Computed values

Calculations on cubic BaMoO3 with PBEsol+DMFT yield an electronic specific heat coefficient of 7.275 mJ/(mol K²).